formula & symmetry & system & functional & proportion of states on the magnetic ions at that gap's poorer edge [%] \\
\hline
C$_2$CaFeO$_6$ & P$\bar{1}$, #2 & double counting: following, kelvin: 600 & PBEsol+DMFT at 600 K & 13 \\